Computed values

With r²SCAN+rVV10, we obtain for Tl2GeS4 [No. 14] a conventional cell volume (28 atoms) of 741.2 Å³ and a volume per atom of 26.47 Å³.
Calculations on zinc-blende HfC [F-43m] with PBEsol yield a cell volume V of 126.1 Å³ and a number of formula units Z of 4.
Calculations on cubic double perovskite lead magnesium tungstate with vdW-DF2 yield a unit-cell volume of 551.0 Å³, a number of atoms in the cell of 40 and a volume per atom of 13.77 Å³.
With PET-OMAD-S (machine-learned potential), we obtain for In4NPAs2 [Cm] a conventional cell volume of 382.7 Å³ and a number of atoms in the cell of 16.
With vdW-DF3-opt1, we obtain for the calcium platinum silicide Ca2PtSi [No. 11] a unit cell volume (Z = 2) of 189.5 Å³ and a volume per atom of 23.69 Å³.
With r2SCAN, we obtain for Ti2CN [No. 194] a unit cell volume (Z = 2) of 79.84 Å³.
Calculations on zircon-type yttrium arsenate [No. 141] with r²SCAN+rVV10 yield a unit cell volume (Z = 4) of 311.8 Å³ and a volume per atom of 12.99 Å³.
Calculations on intermetallic Ta7W [No. 12] with EAM (force field) yield a unit cell volume of 283.0 Å³, a number of atoms in the cell of 16 and a volume per atom of 17.69 Å³.
With r2SCAN, we obtain for cobalt monoboride [No. 62] a volume of the unit cell (8 atoms) of 60.52 Å³.
Calculations on tetragonal LaOF [P4/nmm] with PET-OMat-S+D3(BJ) (machine-learned potential) yield a conventional cell volume of 95.34 Å³ and a number of atoms in the cell of 6.
Calculations on B4As3N [No. 215] with GFN1-xTB (tight binding) yield a unit cell volume (8 atoms) of 90.10 Å³.
With SevenNet-l3i5 (machine-learned potential), we obtain for the titanium molybdenum nitride TiMoN [No. 109] a unit-cell volume (Z = 4) of 146.9 Å³ and a volume per atom of 12.24 Å³.